First-principles data

[HSE06 hybrid DFT] Sr2NiH4 in Pmmn: theoretical least direct gap = 1.58 eV, theoretical band gap with spin-orbit coupling = 1.47 eV
[r2SCAN meta-GGA] lanthanum copper oxide in Cmce, orthorhombic: highest mode slope = 11.8 cm-1/GPa, highest mode Gruneisen parameter = 2.35, least Gruneisen parameter of modes from 50 cm-1 = -3.13, bulk modulus = 131 GPa; vs experiment: bulk modulus = 113 GPa (single crystal, 297 K, from the measured stiffnesses, resonant ultrasound)